Within PET-OMat-S (machine-learned potential), Lu8Te in P-62m, #189 is found to have a conventional cell volume of 259.6 Å³ and a number of atoms in the cell of 9.
Rh4Zn3Ge in I4/mmm was studied in DFT (r2SCAN), where its conventional cell volume equals 213.1 Å³ and its number of formula units Z equals 2.
CeCd2MnO6 in P21/c, #14 was studied in r2SCAN+U, where its conventional cell volume (20 atoms) equals 244.6 Å³.
Within DFT (PBEsol), LiZrCu4 in F-43m is found to have a conventional cell volume of 326.3 Å³, a number of atoms in the cell of 24 and a volume per atom of 13.60 Å³.